ordered W0.5Mo0.5Se2 (P-3m1), selenium vacancy (VSe), Wyckoff position 2d (1/3, 2/3, 0.44)
functional: r2SCAN+rVV10 with HSE06 band edges
(0/-) thermodynamic transition level above the valence band edge: 0.89 eV
(0/-) thermodynamic transition level below the conduction band edge: 0.49 eV

LiGaI4 (P21/c)
functional: r2SCAN+rVV10
closest Ga–I contact distance: 2.54 Å
closest Li–I contact distance: 2.86 Å

Lu2AsBi (R-3m), on the lattice of La2AsBi
functional: PBEsol
lowest ω_opt(Γ) (< 0 if imaginary): 43.86 cm^-1

Ti5Pt6W (Cmmm), at the lattice parameters of WRu6Ti5
functional: vdW-DF2
calculated electronic band gap: 0.00 eV

Re2Se3Te (P-6m2)
functional: r2SCAN+D3(BJ)
remark: doubtful
ΔHf: -0.08 eV atom⁻¹

Ti3SiO (Cmcm), germanium at the silicon position (GeSi), 1 out of 6
functional: HSE06
DOS within ~0.4 eV of EF: 0.305 states/eV per atom

Pd2Te (P63/mmc)
functional: MS0
ΔHf: -0.35 eV atom⁻¹

SnAs4Se7 (P-3m1)
functional: r2SCAN+rVV10 shifted to the HSE06 gap
RI (long-wavelength limit): 5.61
high-frequency dielectric constant ε∞: 31.5
n at 589 nm: 6.47
long-wavelength birefringence: 0.450
refractive-index anisotropy at 589 nm: 1.859
direct absorption edge (α = 1 μm⁻¹): 0.72 eV

Ag2GeTe3 (Cmc21)
functional: r2SCAN with spin–orbit coupling
remark: The undoped crystal's own electrons and holes change the coefficient by 10 μV/K or more up to 10¹⁸ per cm³ at 300 K, up to 10¹⁹ at 600 K and up to 10²⁰ at 900 K, and the second set's often at heavier doping and lower temperature too. Those values, of which some even have their sign reversed, hang on the gap, and on giving electrons and holes the same relaxation time. r2SCAN usually makes a gap too narrow. HSE06 gives these bands a gap of 0.44 eV
intrinsic c-axis conductivity normalised by the relaxation time τ at 300 K: 0.12 ×10¹⁸ per Ω m s
intrinsic c-axis conductivity normalised by the relaxation time τ at 600 K: 0.89 ×10¹⁸ per Ω m s
intrinsic c-axis conductivity normalised by the relaxation time τ at 900 K: 2.7 ×10¹⁸ per Ω m s

2Ha-tantalum diselenide
functional: optB88-vdW
magnetic moment: 0.00 Bohr magnetons per atom

chalcopyrite-ordered In0.5Ga0.5As, oxygen at the arsenic position (OAs), at the defect's most favorable μ limit
functional: r2SCAN+rVV10 with HSE06 band edges
remark: further charges may be stable
defect formation energy at the valence band maximum (q = +1): 1.54 eV
defect formation energy at the valence band maximum (q = 0): 2.20 eV
defect formation energy at the valence band maximum (q = -1): 2.79 eV
defect formation energy at the valence band maximum (q = -2): 4.60 eV

tetragonal strontium nickel molybdate
functional: Meep, on r2SCAN+U with the gap of HSE06
wire-grid PER at 248 nm: 59.0 dB
optical transmission through the wire-grid polarizer (WGP) at 248 nm: 41 %

LaAgK2Br6 (P21/c)
functional: r2SCAN+rVV10
electron effective mass m*: 34.00 mₑ

Mn2USi2 (I4/mmm)
functional: r²SCAN
Fermi-level density of states g(EF) in the presence of SOC: 0.51 per eV per atom

AlV3 (P4/mmm), (100) in-plane biaxial strain of -0.8%
functional: MACE-MPA-0 (machine-learned potential)
strain energy Es: 0.959 meV atom⁻¹
average in-plane stress (tensile positive): -1.400 GPa

Sr2IBrF2 (P4mm)
functional: r2SCAN+rVV10
closest Sr–F contact distance: 2.47 Å
closest Sr–Br contact distance: 3.20 Å
closest Sr–I contact distance: 3.40 Å

RuAg3F6 (P21/c)
functional: r²SCAN
electron density-of-states effective mass: 0.41 mₑ
CB effective density of states at 300 K: 6.7e+18 per cm³
energy separation to the next conduction band of the same spin: 0.40 eV
ΔE from CBM to opposite-spin CBM: 0.03 eV
effective hole mass: 26 mₑ
density of states effective mass of holes: 14 mₑ

ZnRh5V4 (P4/mmm)
functional: r²SCAN
ΔHf: -0.43 eV atom⁻¹

Al4BaO7 (Pmn21)
functional: r2SCAN shifted to the HSE06 gap
direct absorption edge (α = 1 μm⁻¹): 6.62 eV
calculated blueshift of the absorption onset from the bandgap: 0.56 eV
direct absorption edge (α = 10 μm⁻¹): 7.38 eV
direct-transition absorption coefficient α(589 nm): 0.00 per μm
theoretical maximum power conversion efficiency of a 0.5 μm thick solar cell from direct absorption: 0.0 %

RuCo2Sc3 (P4/mmm)
functional: r²SCAN
closest Sc–Co contact distance: 2.72 Å
closest Sc–Ru contact distance: 2.75 Å

Hf2MnAl3 (P63/mmc)
functional: r²SCAN
D(EF): 0.46 per eV per atom

NpPbRbCl6 (P-31c)
functional: r2SCAN+rVV10
closest Np–Cl contact distance: 2.75 Å
closest Pb–Cl contact distance: 2.89 Å
closest Rb–Cl contact distance: 3.25 Å

SrSe3 (Pc)
functional: PET-OMAD-S (machine-learned potential)
lowest ω_opt(Γ) (< 0 if imaginary): 34.91 cm^-1

Mo2InBi3O12 (C2/c), nitrogen at the oxygen position (NO), Wyckoff position 8f (0.09, 0.48, 0.09)
functional: r2SCAN with HSE06 band edges
ZPL (e⁻ capture at q = 0): 2.84 eV
structural relaxation energy after a defect of charge 0 captures an electron: 0.74 eV
avg. phonon energy (e⁻ capture at q = 0): 48 meV
lower limit on the Huang–Rhys factor for electron capture by a center of charge 0: 15.3
classical barrier for electron capture by multiphonon emission at a center of charge 0: 1.48 eV
Eem (radiative e⁻ capture, initial charge 0): 2.10 eV